First-principles data

HSE06+D3(BJ) predicts that monoclinic Hf2SnS4TeSe (space group No. 8) has a cell volume V of 427.6 Å³ and a number of formula units Z of 2. PBEsol gives monoclinic TiSi2O6 (space group No. 5) a unit-cell volume (Z = 2) of 262.6 Å³. r2SCAN+D3(BJ)-ATM+SOC predicts that orthorhombic Zr-Ta compound ZrTa (space group No. 65) has a volume of the unit cell of 79.58 Å³ and a number of formula units Z of 2. rev-vdW-DF2 gives hexagonal indium antimonide (space group No. 187) a unit cell volume of 56.32 Å³, a number of formula units Z of 1 and a volume per atom of 28.16 Å³. LDA predicts that AlB2As3 (space group P3m1) has a unit cell volume of 96.37 Å³ and a number of atoms in the cell of 6. LDA gives orthorhombic Mo-Ru compound Mo3Ru (space group No. 71) a conventional cell volume of 117.4 Å³, a number of atoms in the cell of 8 and a volume per atom of 14.68 Å³. HSE06 predicts that Ba2Mg(BO3)2 (space group R-3m) has a unit cell volume (hexagonal axes, Z = 3) of 412.2 Å³ and a volume per atom of 12.49 Å³. r2SCAN predicts that orthorhombic Ti5Si2Te2 (space group No. 64) has a unit cell volume (Z = 4) of 635.0 Å³. HSE06 gives R-phase bismuth ferrite a unit cell volume (hexagonal axes) of 376.6 Å³, a number of atoms in the cell of 30 and a volume per atom of 12.55 Å³. B3PW91 predicts that orthorhombic CsRb3TeSe (space group No. 24) has a unit cell volume of 1212 Å³ and a number of formula units Z of 4. r2SCAN predicts that HgS (space group P63mc) has a conventional cell volume of 416.9 Å³ and a number of formula units Z of 8. MEAM (force field) predicts that monoclinic Pt-Cu compound PtCu3 (space group No. 12) has a unit-cell volume (8 atoms) of 102.2 Å³. PBEsol predicts that MgIn2Se4 (space group Fd-3m) has a unit cell volume of 1440 Å³ and a number of atoms in the cell of 56. r2SCAN predicts that trigonal SrAlGeO3(BO3) (space group No. 147) has a conventional cell volume (20 atoms) of 229.2 Å³. SOGGA predicts that Ca3In6Bi2Sb (space group C2/m) has a cell volume V of 628.7 Å³, a number of formula units Z of 2 and a volume per atom of 26.20 Å³. rVV10 gives tetragonal Mg-Zn-Sn compound Mg4ZnSn (space group No. 123) a cell volume V (6 atoms) of 148.4 Å³ and a volume per atom of 24.74 Å³. PBEsol predicts that tetragonal SbMoN (space group No. 129) has a unit cell volume of 99.70 Å³ and a number of atoms in the cell of 6. HISS gives tetragonal Ni4BiSn2Sb (nickel bismuth tin antimonide) (space group No. 139) a volume of the unit cell of 286.0 Å³ and a number of atoms in the cell of 16. r2SCAN predicts that Mn5Co8Al3 (space group Pm-3m) has a volume of the conventional unit cell of 181.8 Å³ and a number of atoms in the cell of 16. r2SCAN gives monoclinic Sr-Mg-In compound Sr2MgIn3 (space group No. 8) a unit cell volume of 361.1 Å³ and a number of formula units Z of 2. MACE-MPA-0 (machine-learned potential) predicts that hexagonal BaVS3 (space group P63/mmc) has a cell volume (Z = 2) of 219.5 Å³ and a volume per atom of 21.95 Å³. r2SCAN predicts that Ba2CuO2(BO3) (space group C2/m) has a unit cell volume (Z = 4) of 584.6 Å³. r2SCAN+D3 gives monoclinic Cd2(OH)4·3H2O (space group No. 5) a conventional cell volume of 326.0 Å³, a number of formula units Z of 2 and a volume per atom of 8.580 Å³. PET-OMat-S (machine-learned potential) gives tetragonal HfZrSi (hafnium zirconium silicide) (space group No. 129) a unit cell volume (6 atoms) of 115.9 Å³ and a volume per atom of 19.32 Å³.